DFT results

DFT (PBEsol) gives orthorhombic MgMnO₃ (Cmcm, no. 63) (remark: not the ground state; doubtful: the gap is so narrow that the bands may be crossed or inverted) a calculated VBM–CBM gap of 0.1 eV.

HSE06 hybrid DFT predicts that cubic Rb₂LiBiF₆ (Fm3̄m, no. 225) has a calculated VBM–CBM gap of 6.4 eV.

r2SCANh predicts that rhombohedral KNbO3 (R3m) has a calculated VBM–CBM gap of 3.5 eV.

HSE06 hybrid DFT predicts that CoRu8 (I4/mmm) (on the lattice of CoNi8) has a calculated VBM–CBM gap of 0.0 eV.

HSE06 hybrid DFT gives Sr2Bi2S5 (P-3m1) a calculated VBM–CBM gap of 1.8 eV.

HSE06 hybrid DFT gives LiTlPm2S4 (Cmcm) (remark: 4f levels left out) a calculated VBM–CBM gap of 2.2 eV.